Simulation summary

Co2Ni8OsPt9 in I4/m, no. 87 / r²SCAN / net moment per formula unit: 15.94 μB
Tm5CuTl2 in I4/mcm, no. 140 / r²SCAN (remark: 4f moments left out; the magnetic order is undecided) / net moment: 1.0 μB/formula unit
Ba2SrIrO6 in Fm-3m / GGA-PBE (remark: not the ground state) / magnetic moment: 2.38 μB/formula unit
La2MnNi3P4 in P-4m2, no. 115 / r²SCAN / magnetic moment: 0.00 μB/formula unit
CuTaVO6 in P1 / HSE (remark: not the ground state) / magnetic moment: 1.00 μB per formula unit
CaGe4O9 in C2, no. 5 / HSE / magnetic moment: 0.00 μB per formula unit
CrS in P63/mmc, no. 194 / GGA-PBEsol (remark: not the ground state) / total magnetic moment: 2.35 μB/formula unit
W2Ge in P4/nmm, no. 129 / r²SCAN / magnetic moment per formula unit: 0.00 μB
CoAu8 in I4/mmm, no. 139 / r²SCAN+rVV10 (remark: not the ground state; doubtful: the run may have ended in a false, metastable or unconverged electronic or spin state) / magnetic moment: 2.11 μB/formula unit
Sc5MgAl4 in P4/mmm, no. 123 / r²SCAN / net moment per formula unit: 0.00 μB
NdRh2Ge2 in I4/mmm, no. 139 / r²SCAN (remark: other calculations of this phase find no net moment) / net magnetic moment: 3.32 μB/formula unit
zircon-type NdCrO4 / HSE (remark: other calculations of this phase find no net moment) / magnetic moment: 4.00 μB per formula unit
BaScSb in P4/nmm, no. 129 / r²SCAN+rVV10 / total magnetic moment: 1.9 μB/formula unit
Ti6Co7Ga16 in I4/mmm, no. 139 / r²SCAN / magnetic moment per formula unit: 2.48 μB
Fe2P-type Mn2P in P-62m, no. 189 / r²SCAN (remark: the magnetic order is undecided) / net magnetisation: 4.12 μB per formula unit
NaTaO2 in P63/mmc, no. 194 / r²SCAN / net magnetic moment: 0.00 μB per formula unit
NiCu in Pm-3m, no. 221 / GGA-PBEsol / net magnetic moment: 0.14 μB per formula unit
FeMoF6 in I4/m, no. 87 / r²SCAN+U / total spin moment: 2.0 μB per formula unit
Mg2SnGeN4 in Pmn21, no. 31 / r²SCAN / net moment m per formula unit: 0.00 Bohr magnetons
Ni2CdO4 in I41/a, no. 88 / r²SCAN / total spin moment per formula unit: 2.00 μB
layered hexagonal AlN / r²SCAN+rVV10 / total spin moment: 0.00 μB per formula unit
NaVN2 in Cmce, no. 64 / r²SCAN / net magnetic moment: 0.00 μB per formula unit
Cu2MnAl Heusler alloy in Fm-3m, no. 225 / r²SCAN+rVV10 / net magnetisation: 3.77 μB per formula unit
YMoSbO7 in P-3, no. 147 / r²SCAN+rVV10 / net moment m per formula unit: 0.00 Bohr magnetons